First-principles data

Within r²SCAN, an ordered Mg0.2Cd0.8O(110) slab in I-4, no. 82 is found to have a surface energy per unit area of 1.24 J/m2.
The (100) surface of BaZnO2 in Pnma (11.9 Å film) was studied in PET-OMAD-S (machine-learned potential), where its surface energy per unit area equals 0.96 J/m2.
a Sb2Sc3Se(001) slab in Immm, no. 71 (outermost layer half a layer of ScSe, subsurface Sc) was studied in r²SCAN, where its surface energy per unit area equals 0.86 J/m2.
a FeIn3Rh6(201) slab in P21/m, no. 11 was studied in r²SCAN, where its surface energy per unit area equals 1.75 J/m2.
Within r²SCAN, a TeZr3(001) slab in I-4, no. 82 is found to have a surface energy per unit area of 1.28 J/m2.
Within r²SCAN, a Co2Ga2Sn(01-11) slab in P-3m1, no. 164 (outermost layer Ga, subsurface Co) is found to have a surface energy per unit area of 1.06 J/m2.
The (101) surface of Pd5InSe in P4/mmm (ending in half a plane of Pd over Pd and Pd) was studied in r²SCAN, where its surface energy per unit area equals 1.09 J/m2.
Within r²SCAN, a Dy2Ni2PbSb(113) slab in P-4m2, no. 115 (nonmagnetic calculation) is found to have a surface energy per unit area of 1.31 J/m2.
an Al5Ru8Ta3(103) slab in I4/mmm, no. 139 was studied in r²SCAN, where its surface energy per unit area equals 2.91 J/m2.
Within r²SCAN, an AsCa4OSb(110) slab in I4mm, no. 107 (outermost layer half a layer of Ca, subsurface Ca2SbAsO) is found to have a surface energy per unit area of 0.77 J/m2.
The (110) surface of Ca2Ta2O7 in C2/m (16.3 Å film) was studied in AM05 (remark: doubtful: it includes the strain energy of another functional's geometry), where its surface energy per unit area equals 0.77 J/m2.
Within r²SCAN, an AlSc2Si2(211) slab in P4/mbm, no. 127 is found to have a surface energy per unit area of 1.38 J/m2.
Within r²SCAN, a CuGaGeTe4(100) slab in I-4, no. 82 is found to have a surface energy per unit area of 0.34 J/m2.
The (110) surface of vanadium dioxyfluoride (VO2F) in P212121, no. 19 was studied in r²SCAN+rVV10, where its surface energy per unit area equals 0.44 J/m2.
Within r²SCAN, an IrNbZn(331) slab in F-43m, no. 216 is found to have a surface energy per unit area of 1.18 J/m2.
The (110) surface of Sr2FeNbO6 in Fm-3m (ending in half a plane of O over Sr2FeNbO2) was studied in r²SCAN+U, where its surface energy per unit area equals 1.31 J/m2.